First-principles data

At the r2SCAN meta-GGA level, BaSrCaWO6 in No. 8 shows a unit-cell volume of 287.5 Å³, a number of formula units Z of 2 and a volume per atom of 14.38 Å³.
At the r2SCAN meta-GGA level, GdAg9Au17 in No. 8 shows a unit-cell volume (54 atoms) of 962.8 Å³.
According to r2SCAN meta-GGA, cubic calcium titanium oxide in No. 221 has a unit-cell volume of 57.10 Å³ and a number of formula units Z of 1.
At the vdW-DF-C09 level, InAl2C in P63/mmc shows a unit-cell volume (Z = 2) of 119.8 Å³.
At the r2SCAN+rVV10 level, LiAg3I4 in No. 215 shows a unit-cell volume (Z = 1) of 271.0 Å³.
According to r2SCAN meta-GGA, TaNbAu4 in No. 65 has a unit-cell volume of 209.3 Å³ and a number of atoms in the cell of 12.
According to HSE06 hybrid DFT, NaFeO3 in No. 148 has a unit-cell volume (hexagonal axes, Z = 6) of 329.8 Å³.
According to rev-vdW-DF2, alpha-iron disilicide has a unit-cell volume of 37.50 Å³ and a number of formula units Z of 1.
At the MACE-MPA-0 (machine-learned potential) level, Nb4CrCuB4 in No. 83 shows a unit-cell volume of 114.9 Å³ and a number of formula units Z of 1.
At the r2SCAN+U level, bismuth cobaltate in No. 14 shows a unit-cell volume (20 atoms) of 228.0 Å³.
At the r2SCAN meta-GGA level, Heusler HfPd2In shows a unit-cell volume of 280.4 Å³ and a number of atoms in the cell of 16.
According to MACE-MPA-0 (machine-learned potential), RuNi3GeSi3 in No. 6 has a unit-cell volume (Z = 1) of 103.6 Å³ and a volume per atom of 12.95 Å³.
At the r2SCAN+U level, LiLuMo3O8 in No. 186 shows a unit-cell volume (26 atoms) of 301.9 Å³.
According to DFT (PBE), LiAgMn2O4 in No. 10 has a unit-cell volume of 89.34 Å³, a number of atoms in the cell of 8 and a volume per atom of 11.17 Å³.
According to PBE+D3(BJ), zinc dichloride in No. 166 has a unit-cell volume (hexagonal axes, 9 atoms) of 191.3 Å³.
At the DFT (PBE) level, NaLiN2O6 in No. 148 shows a unit-cell volume (hexagonal axes) of 343.3 Å³, a number of atoms in the cell of 30 and a volume per atom of 11.44 Å³.
According to r2SCAN+D3(BJ), CsKCd2OSe2 in No. 8 has a unit-cell volume (14 atoms) of 378.2 Å³.
According to DFT-LDA, RbPN2 in I4/mcm has a unit-cell volume of 295.4 Å³ and a number of atoms in the cell of 16.
According to HSE06 hybrid DFT, double perovskite Sr2InReO6 has a unit-cell volume (20 atoms) of 262.8 Å³ and a volume per atom of 13.14 Å³.
According to rev-vdW-DF2, Hf2TiPtS8 in No. 10 has a unit-cell volume (12 atoms) of 245.8 Å³.
At the r2SCAN meta-GGA level, Li2Cr2TiS6 in No. 12 shows a unit-cell volume of 379.1 Å³ and a number of atoms in the cell of 22.
At the DFT (PBEsol) level, V3FeSi4 in R3 shows a unit-cell volume (hexagonal axes, 24 atoms) of 297.0 Å³.
According to HSE06 hybrid DFT, Sr3La(CN2)2F5 in No. 8 has a unit-cell volume (30 atoms) of 434.1 Å³ and a volume per atom of 14.47 Å³.
At the PET-OMat-S (machine-learned potential) level, Al2PAs in Cm shows a unit-cell volume (24 atoms) of 531.9 Å³.